First-principles data

Task: estimate the PET-OMAD-S+D3(BJ) (machine-learned potential) result for trigonal Zn3S2Se (P3m1) (ε_biax = +3% in the (0001) plane).
Answer: directionally averaged lattice thermal conductivity κL at 300 K 15.89 W m⁻¹ K⁻¹, phonon thermal conductivity perpendicular to the c-axis at 300 K 16.69 W m⁻¹ K⁻¹, phonon thermal conductivity along the c-axis at 300 K 14.28 W m⁻¹ K⁻¹ and average κL at 300 K (isotopically pure) 16.67 W m⁻¹ K⁻¹

Q: What does PET-OMat-S+D3(BJ) (machine-learned potential) give for cubic In3AlAs4 (P-43m)?
A: The directionally averaged lattice thermal conductivity κL at 300 K is 15.22 W m⁻¹ K⁻¹ and the average κL at 300 K (isotopically pure) is 15.24 W m⁻¹ K⁻¹.

Task: estimate the PET-OMAD-S+D3(BJ) (machine-learned potential) result for rhombohedral Te2Se (R3m) (ε_biax = -2.4% in the (0001) plane).
Answer: directionally averaged lattice thermal conductivity κL at 300 K 1.917 W m⁻¹ K⁻¹, phonon thermal conductivity perpendicular to the c-axis at 300 K 2.051 W m⁻¹ K⁻¹, phonon thermal conductivity along the c-axis at 300 K 1.648 W m⁻¹ K⁻¹ and average κL at 300 K (isotopically pure) 1.936 W m⁻¹ K⁻¹

Q: What does PET-OMAD-S (machine-learned potential) give for CuAlTe2 (I-42d) (at 1 GPa)?
A: The directionally averaged lattice thermal conductivity κL at 300 K is 10.10 W m⁻¹ K⁻¹, the phonon thermal conductivity perpendicular to the c-axis at 300 K is 10.28 W m⁻¹ K⁻¹, the phonon thermal conductivity along the c-axis at 300 K is 9.736 W m⁻¹ K⁻¹ and the average κL at 300 K (isotopically pure) is 10.30 W m⁻¹ K⁻¹.
As measured, CuAlTe2 (chalcopyrite, I-42d) at ambient pressure has a thermal conductivity of 0.032 W/(cm K), or 3.2 W/(m K) and a thermal conductivity of 0.0325 W/(cm K).

Q: What does PET-OMat-S (machine-learned potential) give for orthorhombic SnSiO4 (Cmmm) ([001] axis strained uniaxially by +1%)?
A: The directionally averaged lattice thermal conductivity κL at 300 K is 19.52 W m⁻¹ K⁻¹ and the average κL at 300 K (isotopically pure) is 20.19 W m⁻¹ K⁻¹.

Q: What does DFT-PBEsol give for tetragonal MgAg2SiSe4 (I-4) (remark: doubtful: two programs disagree under PBEsol)?
A: The directionally averaged lattice thermal conductivity κL at 300 K is 0.592 W m⁻¹ K⁻¹, the phonon thermal conductivity along the c-axis at 300 K is 0.577 W m⁻¹ K⁻¹ and the average κL at 300 K (isotopically pure) is 0.595 W m⁻¹ K⁻¹.

Task: estimate the DFT-PBEsol result for wurtzite CdSe (P63mc) (-1.5% biaxial strain in the (0001) plane) (remark: doubtful).
Answer: directionally averaged lattice thermal conductivity κL at 300 K 6.957 W m⁻¹ K⁻¹, phonon thermal conductivity perpendicular to the c-axis at 300 K 6.328 W m⁻¹ K⁻¹, phonon thermal conductivity along the c-axis at 300 K 8.215 W m⁻¹ K⁻¹ and average κL at 300 K (isotopically pure) 7.155 W m⁻¹ K⁻¹
In experiments on unstrained CdSe (hexagonal, P63mc), the thermal conductivity is 6.9 W/(m K) (single crystal, along c). In experiments on unstrained CdSe (hexagonal, point group 6mm, P63mc), the thermal conductivity is 6.2 W/(m K) (single crystal, in the basal plane, 293 K). In experiments on unstrained CdSe (wurtzite, P63mc), the thermal conductivity is 0.09 W/(cm K) (300 K).

Task: estimate the PET-OMAD-S (machine-learned potential) result for tetragonal InGa6AlN8 (P-42m).
Answer: directionally averaged lattice thermal conductivity κL at 300 K 57.85 W m⁻¹ K⁻¹, phonon thermal conductivity perpendicular to the c-axis at 300 K 62.36 W m⁻¹ K⁻¹, phonon thermal conductivity along the c-axis at 300 K 48.83 W m⁻¹ K⁻¹ and average κL at 300 K (isotopically pure) 60.82 W m⁻¹ K⁻¹